DFT results

Q: What does HSE06 + spin-orbit coupling give for the Ge–GaAs heterointerface on GaAs(110) (remark: this method failed a lab check: barrier for electrons)?
A: The band offset CBM(GaAs) − CBM(Ge) is 0.011 eV.
As measured, the interface of Ge with GaAs has a conduction band offset of 0.27 eV (in size).

Task: estimate the DFT (r2SCAN) result for ScPd5Ga2 (I4/mmm).
Answer: absolute value of the nuclear quadrupole coupling constant of gallium 16.3 MHz and Ga NQR frequency ν_NQR (highest line) 8.16 MHz

Q: What does r²SCAN+rVV10 give for Na3NbO4 (P2/c)?
A: The compression modulus is 82 GPa.

Q: What does r²SCAN + spin-orbit coupling give for p-type transport in ZnInGaTe4 (I-4)?
A: The largest ratio of power factor to scattering time at room temperature is 6.2 ×10¹⁰ W/(m K² s), the largest ratio of power factor to scattering time at 600 K is 20 ×10¹⁰ W/(m K² s) and the largest ratio of power factor to scattering time at 900 K is 35 ×10¹⁰ W/(m K² s).

Task: estimate the DFT (r2SCAN) result for LaYAgZn (P4mm).
Answer: resistivity–mean free path product along the worst axis 20.6 ×10⁻¹⁶ Ω m² and transport spin polarisation -12 %

Task: estimate the r²SCAN+U result for ZnMo2O4 (P1).
Answer: VB1–VB2 splitting in the spin channel of the VBM 0.02 eV

Task: estimate the DFT (r2SCAN) result for LaAu4Ga2Al (R-3m).
Answer: σ_abs/V for a small spherical nanoparticle in water at λ = 400–700 nm 15 μm²/μm³ and σ_abs/V for a small spherical nanoparticle in water at λ = 700–1350 nm 3.8 μm²/μm³

Task: estimate the DFT (r2SCAN) result for Dy5B2C5 (P4/ncc).
Answer: resistivity–mean free path product along the worst axis 75.2 ×10⁻¹⁶ Ω m²

Task: estimate the DFT (r2SCAN) result for SrAl3Ge (I4mm).
Answer: color coordinate L* 81, a* -3, CIELAB yellow-blue coordinate b* 3 and colour coordinate C* (CIELAB) 4

Q: What does r²SCAN with HSE06 band edges give for the point defect v_O in perovskite BiInO3 (Pna21) (site 4a at 0.17 0.16 0.23, in the growth that favours it most) (remark: further charges may be stable)?
A: The E_form at the VBM (q = +2) is -2.54 eV, the E_form at the VBM (q = +1) is -0.08 eV and the E_form at the VBM (q = 0) is 2.13 eV.

Task: estimate the DFT (r2SCAN) result for YTiRh2 (P4/mmm).
Answer: Vzz(Rh) -1.94 ×10²¹ V/m² and Rh-site field-gradient asymmetry parameter 0.00

Task: estimate the DFT (LDA) result for ScPd5Sb (P4/mmm).
Answer: calculated band-gap energy 0.00 eV

Q: What does DFT (r2SCAN) give for Tm2O2S (P-3m1) (at 300 K)?
A: The 50% quantile of the κL-weighted phonon frequency distribution for a 100 nm grain size is 93 cm-1 and the 90% quantile of the κL-weighted phonon frequency distribution for a 100 nm grain size is 187 cm-1.

Task: estimate the r²SCAN+rVV10 result for InPaBr6 (C2/m).
Answer: E_above_hull 32 meV atom⁻¹, cohesion energy 3.67 eV atom⁻¹, ρ 4.68 g/cm^3 and ΔHf (incl. SOC) -1.380 eV atom⁻¹

Task: estimate the r²SCAN + spin-orbit coupling result for conduction electrons in Ga4GeSb2Te (I-42m) (remark: The undoped crystal's own electrons and holes change the coefficient by 10 μV/K or more up to 10¹⁸ per cm³ at 600 K and up to 10¹⁹ at 900 K, and the second set's often at heavier doping and lower temperature too. Those values hang on the gap, and on giving electrons and holes the same relaxation time. r2SCAN usually makes a gap too narrow. HSE06 gives these bands a gap of 0.74 eV).
Answer: largest ratio of power factor to scattering time at room temperature 6.8 ×10¹⁰ W/(m K² s), largest ratio of power factor to scattering time at 600 K 29 ×10¹⁰ W/(m K² s) and largest ratio of power factor to scattering time at 900 K 62 ×10¹⁰ W/(m K² s)

Task: estimate the r²SCAN with HSE06 band edges result for interstitial H in BaMo4O8(PO4)2 (I-42m) (in the growth that favours it most).
Answer: E_form at the VBM (q = +1) -0.52 eV, E_form at the VBM (q = 0) 1.55 eV and E_form at the VBM (q = -1) 4.44 eV

Q: What does DFT-PBEsol give for LuSnSbO6 (P312)?
A: The minimum optical phonon frequency ω_min at the Γ point (imaginary modes negative) is 116.9 cm-1, the orientationally averaged electronic relative permittivity εr,∞ is 4.169, the orientationally averaged refractive index in the long-wavelength limit is 2.042 and the double refraction (ne − no) is -0.120.

Q: What does DFT-PBEsol give for IrB (P-6m2)?
A: The minimum optical phonon frequency ω_min at the Γ point (imaginary modes negative) is 423.4 cm-1.

Task: estimate the r²SCAN+rVV10 result for C16H22Ce2O14P4 (P-1).
Answer: average volume per atom 9.9 Å³/atom

Q: What does DFT (r2SCAN) give for ordered Hf0.5Zr0.5C (Pmmn)?
A: The bulk resistivity at room temperature is 15.7 μΩ cm.

Q: What does hybrid DFT (HSE06) give for Ba2ZnBi2 (Ibam) (+2.4% uniaxial strain along [010])?
A: The calculated band-gap energy is 0.62 eV.

Task: estimate the WC result for TiW2Mn (P4/nmm).
Answer: calculated band-gap energy 0.00 eV

Task: estimate the r²SCAN+U result for AgCoF5 (C2/m).
Answer: VB1–VB2 splitting in the spin channel of the VBM 0.45 eV

Task: estimate the r²SCAN+rVV10 result for Ba2La3S6 (C2/m) (remark: metallic, and in good metals electrons carry most of the heat).
Answer: bulk/shear modulus ratio 1.87, compressional wave velocity 4.49 km/s, transverse speed of sound 2.51 km/s, average sound velocity 2.79 km/s, Debye temp. 265 K and κL,min 0.54 W/m·K

Q: What does DFT (r2SCAN) give for LiBeAs (P4/nmm)?
A: The Li root mean square displacement (1D RMSD) at 298 K is 0.145 Å, the Be root mean square displacement (1D RMSD) at 298 K is 0.101 Å and the As root mean square displacement (1D RMSD) at 298 K is 0.084 Å.

Q: What does AM05 give for the (101) facet of BaScAu (P4/nmm) (12.1 Å film)?
A: The DOS within ~0.2 eV of EF is 1.331 states/eV per atom.

Task: estimate the DFT (r2SCAN) result for the point defect Se_S (site 2 of 3) in InGaS3 (P61) (1 in 18).
Answer: energy of substitution 0.21 eV

Q: What does r²SCAN with HSE06 band edges give for the point defect H_i in Nb2MoO8 (P1) (in the growth that favours it most) (remark: further charges may be stable)?
A: The E_form at the VBM (q = +1) is -2.10 eV.

Task: estimate the r²SCAN+rVV10 result for Ag3ZrTe4 (P-43m).
Answer: 4d orbital population per Ag atom (occupied states) 9.8, centroid of the occupied Ag 4d PDOS (EF = 0) -4.13 eV, 4d orbital population per Zr atom (occupied states) 3.0, centroid of the occupied Zr 4d PDOS (EF = 0) -1.85 eV, 5s orbital population per Te atom (occupied states) 1.8 and centroid of the occupied Te 5s PDOS (EF = 0) -10.72 eV

Q: What does r²SCAN+rVV10 with HSE06 band edges give for I4/mmm Ba2HfS4(001) on Pmc21 ScAlN2(010) [wurtzite (10-10)]?
A: The band offset VBM(Ba2HfS4) − VBM(ScAlN2) is -0.84 eV and the band offset CBM(Ba2HfS4) − CBM(ScAlN2) is -3.43 eV.

Q: What does mBEEF give for the (001) facet of LiRuO3 (P21/m) (7.1 Å film) (remark: doubtful: it includes the strain energy of another functional's geometry)?
A: The γ_surf is 0.73 J m-2.

Q: What does r²SCAN with HSE06 band edges give for ScCo on diamond(110) (remark: this method failed its lab check)?
A: The n-SBH is 4.23 eV and the p-SBH is 1.06 eV.